Simulation summary

compound	space group	system	method	remark	result
film of Ti3O(0001) on La2O2S(0001)	-	-	r²SCAN+rVV10	this method failed a lab check: work of separation	interfacial work of separation 2.20 J/m^2
TiCuSn4	No. 124	-	r²SCAN	-	local magnetic moment on Ti 0.84 μ_B
Ca2Mo2Si2C	No. 12	-	r²SCAN	-	density of states at the Fermi level 0.43 per eV per atom
SrMgSi4	P6/mmm	-	WC	-	density of states within about 0.4 eV of the Fermi energy 0.442 states/eV per atom
film of PdTe(10-10) on hexagonal NbN(10-10)	-	-	r²SCAN+rVV10	-	interfacial work of separation 0.654 J/m^2; shortest film–substrate distance 2.17 Å; work function of the film minus that of the substrate -0.644 eV
cotunnite-type CaF2	-	-	r²SCAN	-	C11 153 GPa; C12 50.2 GPa; C13 59.8 GPa; C22 129 GPa; C23 56.0 GPa; C33 160 GPa
Sr3AgGa2	Cmmm	-	r²SCAN	-	occupation n_4d per Ag atom 9.9; band center ε_4d − E_F of occupied Ag states -4.87 eV; occupation n_4s per Ga atom 1.7; band center ε_4s − E_F of occupied Ga states -5.73 eV; occupation n_4p per Ga atom 2.7; band center ε_4p − E_F of occupied Ga states -1.16 eV
V4RuIr5	No. 123	-	r²SCAN	-	cell volume per atom 13.7 Å^3/atom
zinc-blende CdS	-	V_Cd center	r²SCAN with HSE06 band edges	further charges may be stable	unpaired-spin count for q = +4 0.00; unpaired-spin count for q = +2 0.00; unpaired-spin count for q = -1 1; unpaired-spin count for q = -2 0.00
TiCr2Ir3	P4/mmm	-	r²SCAN	-	formation energy from the elements -0.46 eV atom⁻¹
Co3AlSi5(0 3 1) surface	No. 44	treated as non-magnetic	r²SCAN	-	E_surf 1.66 J/m^2
Pd5Cu2Ga	No. 55	-	r²SCAN	-	bulk resistivity times mean free path along the axis where the product is largest 21.8 ×10⁻¹⁶ Ω m²
La4RuPt	No. 15	-	r²SCAN	-	occupation n_5d per La atom 2.1; band center ε_5d − E_F of occupied La states -1.85 eV; occupation n_4f per La atom 0.2; band center ε_4f − E_F of occupied La states -2.08 eV; occupation n_4d per Ru atom 7.4; band center ε_4d − E_F of occupied Ru states -2.36 eV
EuAl2Se4	No. 66	for T = 600 K	r²SCAN+rVV10	-	cubic anharmonic force as a percentage of the harmonic force at classical thermal displacements 24; percentage contribution of four-phonon processes to the scattering of heat-carrying phonons 13; percent of lattice heat conduction due to interband phonon tunneling 13
Y5SnGe2	No. 140	-	r²SCAN	-	bulk resistivity times mean free path along the axis where the product is largest 47.4 ×10⁻¹⁶ Ω m²; transport spin polarization P_t 27 %
Ca2TaN3	Cmc21	-	r²SCAN	-	F_vib(50 K) 66 meV/atom; F_vib(100 K) 64 meV/atom; F_vib(200 K) 55 meV/atom; F_vib(298 K) 38 meV/atom; F_vib(600 K) -50 meV/atom; F_vib(1000 K) -222 meV/atom